Calculated properties

P6₃/mmc Co(0001)/Fd3̄m C(111) stack, lattice match 2
functional: r²SCAN+rVV10 with HSE06 band edges
remark: this method failed a lab check: a barrier's change between two metals on one substrate
electron Schottky barrier: 4.39 eV
hole Schottky barrier: 0.911 eV

Rb₂KOsO₄ in I4/mmm, tetragonal
functional: DFT-r2SCAN
E above hull: 0.0 meV per atom
atomisation energy per atom: 4.24 eV per atom
mass per unit volume: 4.99 g/cc
formation energy E_f calculated with spin–orbit coupling (SOC): -1.515 eV per atom

I4/mmm In(110) grown on C2/c Al₂Ge₂O₇(110)
functional: r²SCAN+rVV10
remark: this method failed a lab check: work of separation
work of separation: 1.18 J/m²

BaAuSF in Cmme, orthorhombic
functional: DFT-r2SCAN
electron DOS effective mass: 0.81 m0
electron effective density of states (Nc) at 300 K: 1.8e+19 per cm³
ΔE to next CB: 0.45 eV
hole effective mass: 0.44 m0
m*_DOS,h: 1.0 m0
effective density of states at the valence band edge at 300 K: 2.6e+19 per cm³

HfZrNi2Au2Al2 in P-3m1, 2 + 2 superlattice
functional: DFT-r2SCAN
mass per unit volume: 10.62 g/cc
average distance from each atom to its closest neighbor: 2.550 Å
lattice parameter a: 4.247 Å
lattice parameter c: 16.72 Å
⟨d_NN⟩ for Zr: 2.547 Å
⟨d_NN⟩ for Hf: 2.505 Å

BaPdZn₃ in Cmcm, orthorhombic
functional: DFT-r2SCAN
modulus of rigidity: 24.3 GPa
elastic modulus (E): 63.0 GPa
Poisson's ratio σ: 0.30
mass per unit volume: 6.94 g/cc
bulk modulus: 51.8 GPa
universal anisotropic index: 0.39

Mg₃In₂P₄ in C2/c, monoclinic, P = 6 GPa
functional: PET-MAD-S 1.6 (machine-learned potential)
V/N: 20.7 Å³/atom

Ba₄PbTe₅ in I4/mmm, tetragonal
functional: DFT-PBEsol
m_e*: 0.19 m0

GdUTe₄ in Imm2, orthorhombic
functional: r²SCAN+rVV10
formation energy per atom: -1.23 eV per atom

Mn(PO4)F in P-1
functional: r²SCAN+U and HSE06
maximum polar-mode LO frequency ω_LO: 1181 cm^-1

C₁₀H₁₄B₂Cl₄MnN₂O₄ in P1̄, triclinic
functional: r²SCAN with spin–orbit coupling
magnetocrystalline anisotropy coefficient: 0.0058 MJ/m³
E_MCA: 0.014 meV per magnetic atom

wurtzite BeO in P63mc, B on Be's site next to Li on Be's site
functional: DFT-r2SCAN
remark: B_Be–Li_Be(-6) can rearrange into a lower defect; some electrons of B_Be–Li_Be(-6) may be the host's own; B_Be–Li_Be(-6) may not be converged
metastable (−5/−6) thermodynamic transition level above the valence band edge: 8.57 eV

CaMg₂Te₃ in Immm, orthorhombic
functional: vdW-DF
m_e*: 0.34 m0

Sc2W3O12 in Pbcn, neutral W vacancy, site 4c at 0 0.98 0.25, W-rich
functional: DFT-r2SCAN
formation energy before relaxation: 19.17 eV
change in total magnetic moment: 2 μB

Sr₂Au₃Zn₄In in P4̄m2, tetragonal
functional: DFT-r2SCAN
K_0: 68 GPa

Ti3Cr3CN5 in P3m1, P substituting for N (site 1 of 5), 1 in 20
functional: DFT-PBEsol
remark: not the ground state; doubtful: two programs disagree under PBEsol
spin polarisation in the vicinity of the Fermi level: 32.51 %
total spin magnetic moment of the cell: 22.8 μB

SiTe₂ in P2₁/c, monoclinic
functional: r²SCAN+rVV10
E above hull: 0.0 meV per atom
atomisation energy per atom: 3.36 eV per atom
mass per unit volume: 4.79 g/cc
formation energy E_f calculated with spin–orbit coupling (SOC): -0.075 eV per atom
experiment: SiTe2 (CdI2 type, P-3m1): density = 4.39 g/cm³ (pycnometry)

Sc3Ir2Si4 in C2/m
functional: DFT-r2SCAN
ε_2^inter(0.5 eV): 51
ε_2^inter(0.75 eV): 34
ε_2^inter(1 eV): 27
ε_2^inter(1.25 eV): 24
ε_2^inter(1.5 eV): 21
ε_2^inter(2 eV): 18

Al₂Ru in P4/mmm, tetragonal
functional: DFT-PBEsol
V/N: 13.8 Å³/atom

CaV₄O₉ in P4/n, tetragonal
functional: r²SCAN+U
hole effective mass in the ab plane: 11 m0

Zr₃FeRh₂ in P4/mmm, tetragonal
functional: TM
formation energy per atom: -0.57 eV per atom

Cd₂Mg₂S₃Se in Pmm2, orthorhombic
functional: DFT-r2SCAN
wavenumber of the lowest-lying optical phonon at the Brillouin zone centre (negative if imaginary): 46.34 cm^-1
relative permittivity ε_r (electronic contribution, averaged over directions): 4.692
polarization-averaged long-wavelength refractive index: 2.166

Rb₂CaCl₂Br₂ in I4/mmm, tetragonal
functional: DFT-PBEsol
V/N: 34.3 Å³/atom

Dy₃WO₆(BO₃) in P6₃, hexagonal
functional: DFT-r2SCAN
largest linear electro-optic coefficient: 1.69 pm/V
max. electro-optic FOM (n³r): 14.5 pm/V
largest n³r divided by the dielectric constant along the field: 0.92 pm/V